compound  symmetry  theory  remark  result
Cr$_{3}$Sb$_{8}$W  P422, tetragonal  PET-OMat-S (machine-learned potential)  -  volume of the conventional unit cell (Z = 1) 248.1 Å³
AgLuPb  P6$_{3}$mc, hexagonal  r2SCAN meta-GGA  -  unit cell volume (6 atoms) 143.3 Å³
Ga$_{2}$InN$_{3}$  Cmc2$_{1}$, orthorhombic  PET-OMat-S (machine-learned potential)  -  volume of the conventional unit cell 312.9 Å³; number of atoms in the cell 24
Br$_{6}$PoRb$_{2}$  I4/m, tetragonal  SG4  -  unit cell volume 663.4 Å³; number of formula units Z 2
Co$_{3}$Fe$_{4}$Ni  Pmmm, orthorhombic  EAM (force field)  -  cell volume V 91.28 Å³; number of formula units Z 1; volume per atom 11.41 Å³
AgCs$_{2}$S$_{6}$U$_{2}$  C2/m, monoclinic  r2SCAN+rVV10  -  volume of the conventional unit cell 669.0 Å³; number of atoms in the cell 22
GeSi$_{5}$Ti$_{2}$W  C2, monoclinic  DFT (PBEsol)  -  volume of the unit cell 249.4 Å³; number of atoms in the cell 18
CoCrV$_{2}$  P4/mmm, tetragonal  DFT (PBEsol)  -  unit cell volume 46.78 Å³; number of formula units Z 1
MoO$_{8}$Ta$_{2}$Ti  Imm2, orthorhombic  DFT (PBE)  -  unit cell volume (Z = 2) 280.9 Å³
Al$_{4}$CuLa$_{2}$Pd  Amm2, orthorhombic  PET-MAD-S 1.6 (machine-learned potential)  -  unit-cell volume (Z = 2) 334.2 Å³; volume per atom 20.89 Å³
KLaSb  Imm2, orthorhombic  DFT (PBEsol)  -  cell volume (Z = 4) 417.2 Å³; volume per atom 34.77 Å³
NbPSe  Immm, orthorhombic  HSE06 hybrid DFT  -  unit-cell volume 206.4 Å³; number of formula units Z 4; volume per atom 17.20 Å³
F$_{6}$Fr$_{3}$Ir  C2/m, monoclinic  r2SCAN meta-GGA  -  cell volume (Z = 2) 455.6 Å³; volume per atom 22.78 Å³
MoSi$_{4}$TaTi$_{2}$  Pmm2, orthorhombic  PET-OMat-S (machine-learned potential)  -  volume of the unit cell 122.1 Å³; number of atoms in the cell 8
AgAl$_{2}$CuS$_{2}$Se$_{2}$  P1, triclinic  PET-OMAD-S+D3(BJ) (machine-learned potential)  -  conventional cell volume 161.7 Å³; number of atoms in the cell 8; volume per atom 20.22 Å³
Nb2VSnO8  Imm2  DFT (PBEsol)  -  unit cell volume 276.3 Å³; number of formula units Z 2
Nd2TiO2Se3  Cmcm  r2SCAN meta-GGA  -  conventional cell volume 680.3 Å³; number of formula units Z 4
4H-SiC  P63mc  PET-OMAD-S (machine-learned potential)  -  conventional cell volume 82.82 Å³; number of formula units Z 4
K2UI2Br4  C2/m  r2SCAN+U  -  cell volume (Z = 2) 724.1 Å³
hcp Ni  P63/mmc  DFT (PBE)  -  unit cell volume 21.84 Å³; number of atoms in the cell 2; volume per atom 10.92 Å³
HfTiZn$_{4}$  Pmmm, orthorhombic  r2SCAN meta-GGA  -  unit cell volume 94.51 Å³; number of atoms in the cell 6
CHf$_{3}$N  R$\bar{3}$, rhombohedral  DFT (PBEsol)  doubtful  unit cell volume (hexagonal axes) 418.3 Å³; number of formula units Z 6
Mo$_{3}$W  Cmmm, orthorhombic  PET-OMAD-S (machine-learned potential)  -  volume of the unit cell 123.5 Å³; number of atoms in the cell 8
Cd$_{2}$In$_{3}$TaZn  C2/m, monoclinic  MACE-MPA-0 (machine-learned potential)  -  unit cell volume (Z = 2) 310.6 Å³